Simulation summary

[r²SCAN] radium cadmium niobium oxide (Ra3CdNb2O9) (P-3m1): energy above the convex hull = 0.0 meV per atom, cohesion energy = 5.83 eV/atom, mass density = 8.23 g/cm3, E_form (SOC) = -2.897 eV/atom
[r²SCAN] intermetallic Ni7Rh2Cu2 (P-1): V/N = 11 Å^3/atom
[r²SCAN] intermetallic CoNi9Zn2 (P4/mmm): average QTAIM atomic volume of Co = 10.3 Å3, average QTAIM atomic volume of Ni = 11.0 Å3, average QTAIM atomic volume of Zn = 10.5 Å3
[Boltzmann equation in PET-OMat, on a structure that the potential relaxed and DFT didn't] K4NaCaNi6O12 (P1), temperature: 300 (remark: without scattering by spins): lattice thermal conductivity along the b axis at room temperature from the Boltzmann transport equation with a machine-learning potential = 1.10 W m-1 K-1, κ_L,c(300 K) from MLIP + phonon BTE = 4.16 W m-1 K-1
[PET-MAD-S 1.6 (machine-learned potential)] Pt2SSe2Te (Pm), Se_i^0 center, 24-atom cell, from the pure elements (remark: doubtful: it includes the strain energy of another functional's geometry): E_form = 2.5 eV
[r2SCAN with spin–orbit coupling] CdI2-type SiS2 (P-3m1): intrinsic carrier density at 900 K = 1.1e+16 per cm³
[r²SCAN] CsAsF4 (P21) (remark: signs depend on the cell's orientation): e14 component of the piezoelectric stress tensor = -0.01 C m⁻², e16 component of the piezoelectric stress tensor = -0.10 C m⁻², e21 component of the piezoelectric stress tensor = -0.16 C m⁻², e22 component of the piezoelectric stress tensor = -0.23 C m⁻², e23 component of the piezoelectric stress tensor = 0.13 C m⁻², e25 component of the piezoelectric stress tensor = -0.02 C m⁻²
[r2SCAN+rVV10 shifted to the HSE06 gap] Rb2Ge2S5 (C2/c): refractive index at 589 nm at 28° to the c axis = 2.13, refractive index at 589 nm for light polarized along b = 2.14, refractive index at 589 nm for light polarized at 45° to a = 2.15
[r²SCAN] barium tantalum sulfide (BaTaS3) (Pnma): per-atom electron population of the occupied Ba(5p) states = 6.0, centre of gravity of the occupied Ba 5p states with respect to the Fermi energy = -13.83 eV, per-atom electron population of the occupied Ta(5d) states = 3.9, per-atom electron population of the occupied S(3p) states = 4.9, centre of gravity of the occupied S 3p states with respect to the Fermi energy = -4.04 eV
[r²SCAN] calcium iridium gallium arsenide (CaIr2GaAs) (P4/nmm): mean imaginary part of the interband dielectric function from 800 to 2500 nm = 30
[r²SCAN] intermetallic YAgZnIn (F-43m): interband ε_2 at 0.5 eV = 3.6, interband ε_2 at 0.75 eV = 6.0, interband ε_2 at 1 eV = 8.3, interband ε_2 at 1.25 eV = 15, interband ε_2 at 1.5 eV = 35, interband ε_2 at 2 eV = 27
[r²SCAN] post-perovskite magnesium metagermanate (Cmcm), (011)-oriented surface, O termination above O and O: surface energy = 1.0 J/m²
[r²SCAN] intermetallic Pd6PtBi (P4/mmm): mean Bader charge on palladium atoms = -0.08 e, mean Bader charge on platinum atoms = -0.28 e, mean Bader charge on bismuth atoms = 0.74 e
[r²SCAN] titanium iridium nitride (Ti4IrN3) (P6_3/mmc): mass density = 8.11 g/cm3, cohesion energy = 6.64 eV/atom, electronic DOS g(E_F) = 0.40 per eV per atom
[HSE06 with spin–orbit coupling] ZnTe/CdS0.4375Se0.5625 on ZnTe(001): conduction band lineup (CdS0.4375Se0.5625 measured from ZnTe) = -1.33 eV, valence band lineup (ZnTe measured from CdS0.4375Se0.5625) = 0.928 eV, calculated bandgap of ZnTe = 1.99 eV, calculated bandgap of CdS0.4375Se0.5625 = 1.59 eV
[r²SCAN] thorium protactinium oxide (Th9PaO20) (P-1): minimum Pa–O interatomic distance = 2.38 Å, minimum Th–O interatomic distance = 2.41 Å
[r2SCAN+rVV10] minyulite (KAl2(PO4)2(OH)·4H2O) (remark: without LO-TO splitting): highest phonon wavenumber at q = 0 (without LO–TO splitting) = 3800 cm⁻¹
[r2SCAN+U] magnesium manganese oxide (MgMn3O7) (R-3): stiffness coefficient c15 = -0.1 GPa
[HSE] Ag2GeSSe2 (Cmc2_1): calculated minimum direct energy gap = 1.333 eV
[r²SCAN] CaZr(BO3)2 (R-3) (remark: without LO-TO splitting): highest phonon wavenumber at q = 0 (without LO–TO splitting) = 1238 cm⁻¹
[r²SCAN] chromium iridium boride (Cr2IrB2) (Cmcm): N(E_F) including spin-orbit coupling = 0.40 per eV per atom, atomisation energy per atom including spin-orbit effects = 5.52 eV/atom
[r²SCAN] double perovskite NaNd2IrO6: paramagnetic Curie temperature θ_p with 4f moments omitted = 5.6 K
[r²SCAN] Mn6Ga3C2N (C2/m): V/N = 12 Å^3/atom
[r²SCAN] LaIr2SnGe (P4/nmm): per-atom electron population of the occupied La(5d) states = 2.1, centre of gravity of the occupied La 5d states with respect to the Fermi energy = -2.62 eV, per-atom electron population of the occupied La(4f) states = 0.2, centre of gravity of the occupied La 4f states with respect to the Fermi energy = -1.74 eV, per-atom electron population of the occupied Ir(5d) states = 8.1, centre of gravity of the occupied Ir 5d states with respect to the Fermi energy = -2.64 eV